HSE06 with spin–orbit coupling gives RbBa4Sb3O (I4/mcm) an undoped Seebeck coefficient at 900 K in the density-of-states scattering model of -292 uV/K.
r²SCAN with spin–orbit coupling gives Sr2AgAuO4 (C2/m) an undoped Seebeck coefficient at 900 K in the density-of-states scattering model of -251 uV/K.
r²SCAN with spin–orbit coupling gives orthorhombic germanium diarsenide (Pbam) (remark: The undoped crystal's own electrons and holes change the coefficient by 10 μV/K or more up to 10¹⁸ per cm³ at 900 K, and the second set's often at heavier doping and lower temperature too. Those values hang on the gap, and on giving electrons and holes the same relaxation time. r2SCAN usually makes a gap too narrow. HSE06 gives these bands a gap of 1.24 eV) an undoped Seebeck coefficient at 600 K in the density-of-states scattering model of -686 uV/K and an undoped Seebeck coefficient at 900 K in the density-of-states scattering model of -419 uV/K.
r²SCAN with spin–orbit coupling predicts that AgMg2GaTe4 (I-42m) has an undoped Seebeck coefficient at 900 K in the density-of-states scattering model of -662 uV/K.
r²SCAN with spin–orbit coupling predicts that Ga2SeS2 (Imm2) (remark: The undoped crystal's own electrons and holes change the coefficient by 10 μV/K or more up to 10¹⁸ per cm³ at 900 K, and the second set's often at heavier doping and lower temperature too. Those values hang on the gap, and on giving electrons and holes the same relaxation time. r2SCAN usually makes a gap too narrow. HSE06 gives these bands a gap of 1.66 eV) has an undoped Seebeck coefficient at 600 K in the density-of-states scattering model of -925 uV/K and an undoped Seebeck coefficient at 900 K in the density-of-states scattering model of -612 uV/K.
HSE06 with spin–orbit coupling gives orthorhombic Hf1 Pt1 Si1 (Pnma) an undoped Seebeck coefficient at 300 K in the density-of-states scattering model of -24 uV/K, an undoped Seebeck coefficient at 600 K in the density-of-states scattering model of -41 uV/K and an undoped Seebeck coefficient at 900 K in the density-of-states scattering model of -46 uV/K.
r²SCAN with spin–orbit coupling predicts that tetragonal Cd1 Mg2 Te5 Zn2 (I-4m2) has an undoped Seebeck coefficient at 900 K in the density-of-states scattering model of -941 uV/K.
r²SCAN with spin–orbit coupling predicts that hexagonal molybdenum disulphide (P6_3/mmc) has an undoped Seebeck coefficient at 900 K in the density-of-states scattering model of 462 uV/K.